{"compound": "Na2HgI4", "space_group": "Fd-3m", "method": "r2SCAN+rVV10", "energy spacing of the two uppermost valence bands [eV]": 0.00}
{"compound": "K₃Li₃MgBr₈", "space_group": "R3̄m", "method": "r2SCAN+rVV10", "energy spacing of the two uppermost valence bands [eV]": 0.00}
{"compound": "Cs2HfMo3O12", "space_group": "C2/c", "method": "DFT-r2SCAN", "energy spacing of the two uppermost valence bands [eV]": 0.00}
{"compound": "Zn₂In₂S₅", "space_group": "P6₃mc", "method": "r2SCAN+rVV10", "energy spacing of the two uppermost valence bands [eV]": 0.00}
{"compound": "RbAtCl₄", "space_group": "I4/mcm", "method": "r2SCAN+rVV10", "energy spacing of the two uppermost valence bands [eV]": 0.00}
{"compound": "LiTlSnBr₆", "space_group": "P3̄1c", "method": "r2SCAN+rVV10", "energy spacing of the two uppermost valence bands [eV]": 0.50}
{"compound": "Ba₃In₂(AsO₄)₄", "space_group": "P2₁/c", "method": "DFT-r2SCAN", "energy spacing of the two uppermost valence bands [eV]": 0.00}
{"compound": "C₄H₁₀ClNO", "space_group": "P1̄", "method": "r2SCAN+rVV10", "energy spacing of the two uppermost valence bands [eV]": 0.03}
{"compound": "CsNa2BSeS2", "space_group": "Pmmn", "method": "r2SCAN+rVV10", "energy spacing of the two uppermost valence bands [eV]": 0.00}
{"compound": "Li4MgPoO6", "space_group": "C2", "method": "DFT-r2SCAN", "energy spacing of the two uppermost valence bands [eV]": 0.03}
{"compound": "HoTmO₂(OH)₂", "space_group": "Pm", "method": "DFT-r2SCAN", "energy spacing of the two uppermost valence bands [eV]": 0.38}
{"compound": "NaAgHgCl4", "space_group": "Imma", "method": "r2SCAN+rVV10", "energy spacing of the two uppermost valence bands [eV]": 0.00}
{"compound": "C₁₁H₁₀Cl₂N₄OZn", "space_group": "Fdd2", "method": "r2SCAN+rVV10", "energy spacing of the two uppermost valence bands [eV]": 0.00}
{"compound": "LiBaB₉O₁₅", "space_group": "R3c", "method": "DFT-r2SCAN", "energy spacing of the two uppermost valence bands [eV]": 0.00}
{"compound": "Li₃Pm₂YS₆", "space_group": "C2/m", "method": "DFT-r2SCAN", "energy spacing of the two uppermost valence bands [eV]": 0.13}
{"compound": "CsLi2As", "space_group": "Pmmn", "method": "r2SCAN+rVV10", "energy spacing of the two uppermost valence bands [eV]": 0.17}
{"compound": "LaTa₃O₉", "space_group": "Pnma", "method": "DFT-r2SCAN", "energy spacing of the two uppermost valence bands [eV]": 0.00}
{"compound": "CsC10", "space_group": "Im-3", "method": "DFT-r2SCAN", "energy spacing of the two uppermost valence bands [eV]": 0.00}
{"compound": "RbScPb", "space_group": "P4/nmm", "method": "DFT-r2SCAN", "energy spacing of the two uppermost valence bands [eV]": 0.00}
{"compound": "FrHo₅S₈", "space_group": "C2/m", "method": "r2SCAN+rVV10", "energy spacing of the two uppermost valence bands [eV]": 0.00}
{"compound": "Ca3Si2O7", "space_group": "P21/c", "method": "DFT-r2SCAN", "energy spacing of the two uppermost valence bands [eV]": 0.01}
{"compound": "Rb₂AgNbSe₄", "space_group": "Fddd", "method": "r2SCAN+rVV10", "energy spacing of the two uppermost valence bands [eV]": 0.00}
{"compound": "K₂Na₃GaBr₆", "space_group": "C2/m", "method": "r2SCAN+rVV10", "energy spacing of the two uppermost valence bands [eV]": 1.16}
{"compound": "HoYAg₂Te₄", "space_group": "Cmm2", "method": "r2SCAN+rVV10", "energy spacing of the two uppermost valence bands [eV]": 0.15}